DFT results

MS-B86bl predicts that trigonal Al2BaO9SnSr2 [P-3m1, #164] has a volume of the conventional unit cell of 186.2 Å³ and a number of formula units Z of 1.
r2SCAN predicts that HfIrSi [Pnma] has a volume of the conventional unit cell (12 atoms) of 188.3 Å³.
PBEsol predicts that B2 CdO has a volume of the conventional unit cell of 24.09 Å³ and a number of formula units Z of 1.
PBEsol predicts that cubic IrScSn [F-43m, #216] has a volume of the conventional unit cell (Z = 4) of 250.2 Å³.
PBE gives Sn3SiO8 [P3m1] a volume of the conventional unit cell of 310.5 Å³ and a number of formula units Z of 1.
r2SCAN predicts that Hf2SiN4 [Pca21] has a volume of the conventional unit cell of 677.6 Å³ and a number of atoms in the cell of 56.
PET-OMat-S (machine-learned potential) predicts that La3ZnAl3Si2 [P-62m] has a volume of the conventional unit cell (Z = 1) of 202.8 Å³ and a volume per atom of 22.53 Å³.
PBEsol predicts that PbGe3Si8 [P3m1] has a volume of the conventional unit cell (12 atoms) of 263.5 Å³.
r²SCAN+rVV10 gives SnP2Se6 [C2] a volume of the conventional unit cell of 476.6 Å³, a number of atoms in the cell of 18 and a volume per atom of 26.48 Å³.
MACE-MPA-0 (machine-learned potential) gives cubic PbSn3Te4 [Pm-3m, #221] a volume of the conventional unit cell of 267.6 Å³, a number of atoms in the cell of 8 and a volume per atom of 33.45 Å³.
revTPSS gives Tl3AsS4 [Pnma] a volume of the conventional unit cell of 886.7 Å³ and a number of formula units Z of 4.
LDA predicts that tetragonal Br3CsLi2 [P-4m2, #115] has a volume of the conventional unit cell of 162.2 Å³, a number of atoms in the cell of 6 and a volume per atom of 27.04 Å³.